With r2SCAN+rVV10, we obtain for RbYTe2 (P63/mmc, No. 194) a field gradient Vzz (Rb) of -4.02 ×10²¹ V/m², a field gradient's asymmetry (Rb) of 0.00, a quadrupole coupling size (Rb) of 13.0 MHz, a highest NQR line (Rb) of 6.49 MHz, a field gradient Vzz (Y) of 0.16 ×10²¹ V/m² and a field gradient's asymmetry (Y) of 0.00.
Calculations on AgPoBr4 (Cccm, No. 66) with r2SCAN+rVV10 yield a field gradient Vzz (Ag) of 0.79 ×10²¹ V/m², a field gradient's asymmetry (Ag) of 0.59, a field gradient Vzz (Po) of 83.4 ×10²¹ V/m² and a field gradient's asymmetry (Po) of 0.02.
Calculations on Sc3ZrRu4 (R-3m) with DFT-r2SCAN yield a field gradient Vzz (Zr) of 0.41 ×10²¹ V/m², a field gradient's asymmetry (Zr) of 0.00, a quadrupole coupling size (Zr) of 1.75 MHz and a highest NQR line (Zr) of 0.526 MHz.
Calculations on K2UO2(C2O4)(SO4)·3H2O (P-1, No. 2) with r2SCAN+U yield a field gradient Vzz (U) of 108 ×10²¹ V/m², a field gradient's asymmetry (U) of 0.16, a field gradient Vzz (S) of 4.47 ×10²¹ V/m², a field gradient's asymmetry (S) of 0.11, a quadrupole coupling size (S) of 7.50 MHz and a highest NQR line (S) of 3.76 MHz.
With DFT-r2SCAN, we obtain for Ca2Ga5Ge (Cmcm, No. 63) a field gradient Vzz (Ge) of -7.36 ×10²¹ V/m², a field gradient's asymmetry (Ge) of 0.26, a quadrupole coupling size (Ge) of 34.9 MHz and a highest NQR line (Ge) of 5.78 MHz.
With DFT-r2SCAN, we obtain for PdCu4Ga4 (I4/mmm, No. 139) a field gradient Vzz (Pd) of -3.37 ×10²¹ V/m², a field gradient's asymmetry (Pd) of 0.00, a quadrupole coupling size (Pd) of 53.7 MHz, a highest NQR line (Pd) of 16.1 MHz, a field gradient Vzz (Cu) of 2.13 ×10²¹ V/m² and a field gradient's asymmetry (Cu) of 0.83.
Calculations on Ti2Mn2Rh2GaAl (P-4m2, No. 115) with DFT-r2SCAN yield a field gradient Vzz (Mn) of 0.131 ×10²¹ V/m², a field gradient's asymmetry (Mn) of 0.51, a quadrupole coupling size (Mn) of 1.04 MHz, a highest NQR line (Mn) of 0.299 MHz, a field gradient Vzz (Rh) of -0.84 ×10²¹ V/m² and a field gradient's asymmetry (Rh) of 0.42.
Calculations on WRh9Ga2 (P4/mmm, No. 123) with DFT-r2SCAN yield a field gradient Vzz (W) of -1.07 ×10²¹ V/m², a field gradient's asymmetry (W) of 0.00, a field gradient Vzz (Ga) of 0.57 ×10²¹ V/m², a field gradient's asymmetry (Ga) of 0.00, a quadrupole coupling size (Ga) of 2.36 MHz and a highest NQR line (Ga) of 1.18 MHz.
With DFT-r2SCAN, we obtain for Y3Co2Zn4 (C2/m) a field gradient Vzz (Co) of -4.10 ×10²¹ V/m², a field gradient's asymmetry (Co) of 0.58, a quadrupole coupling size (Co) of 41.7 MHz and a highest NQR line (Co) of 8.61 MHz.
Calculations on C10H8CdClN3S (P-1, No. 2) with r2SCAN+rVV10 yield a field gradient Vzz (Cl) of -6.05 ×10²¹ V/m², a field gradient's asymmetry (Cl) of 0.70, a quadrupole coupling size (Cl) of 12.0 MHz and a highest NQR line (Cl) of 6.45 MHz.
Calculations on Rh2FeSn (I4/mmm) with DFT-r2SCAN yield a field gradient Vzz (Rh) of 1.72 ×10²¹ V/m², a field gradient's asymmetry (Rh) of 0.02, a field gradient Vzz (Fe) of -1.27 ×10²¹ V/m², a field gradient's asymmetry (Fe) of 0.01, a field gradient Vzz (Sn) of -2.81 ×10²¹ V/m² and a field gradient's asymmetry (Sn) of 0.02.
With DFT-r2SCAN, we obtain for V5Mo2Rh (I4/mmm) a field gradient Vzz (Mo) of 8.92 ×10²¹ V/m², a field gradient's asymmetry (Mo) of 0.05, a quadrupole coupling size (Mo) of 4.74 MHz and a highest NQR line (Mo) of 1.42 MHz.
With r2SCAN+rVV10, we obtain for LuSeBr (Pmmn) a field gradient Vzz (Br) of -10.8 ×10²¹ V/m², a field gradient's asymmetry (Br) of 0.35, a quadrupole coupling size (Br) of 80.4 MHz and a highest NQR line (Br) of 41.0 MHz.
Calculations on Ag2Au5Zn3 (C2/c) with DFT-r2SCAN yield a field gradient Vzz (Ag) of -3.12 ×10²¹ V/m² and a field gradient's asymmetry (Ag) of 0.88.
With DFT-r2SCAN, we obtain for Ca3Au9Zn2 (Immm, No. 71) a field gradient Vzz (Zn) of 4.71 ×10²¹ V/m², a field gradient's asymmetry (Zn) of 0.57, a quadrupole coupling size (Zn) of 13.9 MHz and a highest NQR line (Zn) of 3.95 MHz.
With r2SCAN+U, we obtain for Rb2TlMo3F12 (C2/m, No. 12) a field gradient Vzz (Rb) of -1.14 ×10²¹ V/m², a field gradient's asymmetry (Rb) of 1, a quadrupole coupling size (Rb) of 3.68 MHz, a highest NQR line (Rb) of 2.12 MHz, a field gradient Vzz (Tl) of -11.4 ×10²¹ V/m² and a field gradient's asymmetry (Tl) of 0.24.
With r2SCAN+U, we obtain for perovskite InCrO3 a field gradient Vzz (In) of -9.46 ×10²¹ V/m², a field gradient's asymmetry (In) of 0.48, a quadrupole coupling size (In) of 177 MHz, a highest NQR line (In) of 28.9 MHz, a field gradient Vzz (Cr) of 2.33 ×10²¹ V/m² and a field gradient's asymmetry (Cr) of 0.24.
Calculations on Hf2TiZnN (P4/mmm) with DFT-r2SCAN yield a field gradient Vzz (N) of -1.66 ×10²¹ V/m², a field gradient's asymmetry (N) of 0.00, a quadrupole coupling size (N) of 0.822 MHz and a highest NQR line (N) of 0.617 MHz.
Calculations on CaLaPd2Pt6B2 (P6/mmm, No. 191) with DFT-r2SCAN yield a field gradient Vzz (B) of -0.44 ×10²¹ V/m² and a field gradient's asymmetry (B) of 0.00.
Calculations on CsEu(SO4)2 (P-3, No. 147) with DFT-r2SCAN yield a field gradient Vzz (Cs) of 5.16 ×10²¹ V/m², a field gradient's asymmetry (Cs) of 0.00, a quadrupole coupling size (Cs) of 0.428 MHz, a highest NQR line (Cs) of 0.092 MHz, a field gradient Vzz (S) of -2.75 ×10²¹ V/m² and a field gradient's asymmetry (S) of 0.00.
With DFT-r2SCAN, we obtain for LiNi4Cd (F-43m, No. 216) a field gradient Vzz (Li) of 0.00 ×10²¹ V/m², a field gradient Vzz (Ni) of 0.14 ×10²¹ V/m², a field gradient's asymmetry (Ni) of 0.00, a quadrupole coupling size (Ni) of 0.558 MHz, a highest NQR line (Ni) of 0.279 MHz and a field gradient Vzz (Cd) of 0.00 ×10²¹ V/m².
Calculations on C18H14Cl2N2Pd (C2/c, No. 15) with r2SCAN+rVV10 yield a field gradient Vzz (N) of -3.79 ×10²¹ V/m², a field gradient's asymmetry (N) of 0.23, a quadrupole coupling size (N) of 1.87 MHz, a highest NQR line (N) of 1.51 MHz, a field gradient Vzz (Cl) of 18.5 ×10²¹ V/m² and a field gradient's asymmetry (Cl) of 0.15.
With DFT-r2SCAN, we obtain for ThCr4Al8 (I4/mmm) a field gradient Vzz (Th) of 24.0 ×10²¹ V/m², a field gradient's asymmetry (Th) of 0.00, a quadrupole coupling size (Th) of 1801 MHz, a highest NQR line (Th) of 540 MHz, a field gradient Vzz (Cr) of -2.70 ×10²¹ V/m² and a field gradient's asymmetry (Cr) of 0.63.
Calculations on HfRuGa2 (P21/m) with DFT-r2SCAN yield a field gradient Vzz (Hf) of 18.2 ×10²¹ V/m², a field gradient's asymmetry (Hf) of 0.98, a quadrupole coupling size (Hf) of 1480 MHz, a highest NQR line (Hf) of 284 MHz, a field gradient Vzz (Ru) of 5.80 ×10²¹ V/m² and a field gradient's asymmetry (Ru) of 0.21.